Computed values

compound, space group, functional, result
β-NiZn, Pm-3m, DFT (PBEsol), volume of the conventional unit cell (2 atoms) 22.88 Å³; volume per atom 11.44 Å³
Ga3AlP2As2, #8, SevenNet-0 (machine-learned potential), volume of the conventional unit cell 355.5 Å³; number of formula units Z 2; volume per atom 22.22 Å³